[G0W0+BSE] CO2 (R-3m), external pressure of 6 GPa: binding energy of the lowest direct exciton = 4.379 eV, energy of the lowest bright exciton = 9.855 eV, refractive index at 589 nm with excitons = 1.576 [expt.: CO2 (cubic) at ambient pressure: refractive index 1.4 (at 589 nm, solid CO2)]
[rev-vdW-DF2] Pb4SSe4Sn (R3m), (11-20)-oriented surface, 4.3 Å thick film (remark: doubtful: it includes the strain energy of another functional's geometry): surface energy = 0.36 J/m²